According to PBEsol, Co4 Fe3 Sn2 (space group P3̄m1, No. 164) (keeping the Fe₃Co₄Ge₂ lattice) has a mean nearest-neighbor separation of 2.419 Å and a mean bond length between the Sn site and its 8 nearest neighbours of 2.449 Å. At the r2SCAN+D3(BJ) level, a 2D sheet of CdCl2-type CdBr₂ (layer count 2) shows a mean nearest-neighbor separation of 2.788 Å, a distance between the outermost atomic planes of 9.501 Å and a mean layer spacing of 6.351 Å.